formula  space group  theory  result
hexagonal AlMn₃Ti₂  P6₃/mmc  DFT-r2SCAN  average Bader charge of Ti 1.15 e; average Bader charge of Mn -0.91 e; average Bader charge of Al 0.43 e
cubic GaAgScY  F4̄3m  DFT-r2SCAN  average Bader charge of Y 1.57 e; average Bader charge of Sc 1.48 e; average Bader charge of Ag -1.39 e; average Bader charge of Ga -1.66 e
YbPdIn2  Cmcm  DFT-r2SCAN  average Bader charge of Yb 1.37 e; average Bader charge of Pd -1.15 e; average Bader charge of In -0.11 e
tetragonal SnCuPtPd  I4̄m2  DFT-r2SCAN  average Bader charge of Pd -0.32 e; average Bader charge of Pt -0.80 e; average Bader charge of Cu 0.24 e; average Bader charge of Sn 0.89 e
monoclinic Al₄GaCu  C2/m  DFT-r2SCAN  average Bader charge of Cu -0.56 e; average Bader charge of Ga -0.66 e; average Bader charge of Al 0.31 e
Cs2HfW3O12  C2  DFT-r2SCAN  average Bader charge of Cs 0.92 e; average Bader charge of Hf 2.76 e; average Bader charge of W 3.14 e; average Bader charge of O -1.17 e
HgThV2O8  I-4m2  DFT-r2SCAN  average Bader charge of Hg 1.28 e; average Bader charge of Th 2.89 e; average Bader charge of V 2.27 e; average Bader charge of O -1.09 e
orthorhombic YbLaSe₃  Cmcm  r2SCAN+rVV10  average Bader charge of La 1.85 e; average Bader charge of Yb 1.75 e; average Bader charge of Se -1.20 e
orthorhombic Sn₂Mn₈B₃  Pmmn  DFT-r2SCAN  average Bader charge of Mn 0.48 e; average Bader charge of Sn -0.55 e; average Bader charge of B -0.91 e
YOF  Pnma  DFT-r2SCAN  average Bader charge of Y 2.30 e; average Bader charge of O -1.45 e; average Bader charge of F -0.85 e
orthorhombic AlIr₂Hf₂  Immm  DFT-r2SCAN  average Bader charge of Hf 1.72 e; average Bader charge of Ir -2.64 e; average Bader charge of Al 1.84 e
hexagonal Ba₃Ca₂P₃O₁₂F  P6₃/m  DFT-r2SCAN  average Bader charge of Ba 1.67 e; average Bader charge of Ca 1.68 e; average Bader charge of P 3.86 e; average Bader charge of O -1.59 e; average Bader charge of F -0.85 e